Simulation summary

crystal; space group; method; result
KPt2O4; #11; a learned potential, which relaxed it where DFT didn't; "MLIP-optimized volume 15.31 Å³/atom; energy of formation from structural optimisation using only a machine-learning force field -0.872 eV per atom; distance to the convex hull for the structure optimised solely with a machine-learnt potential 38 meV/atom"
BaP2O3N2; #31; DFT (r2SCAN); K_0 60 GPa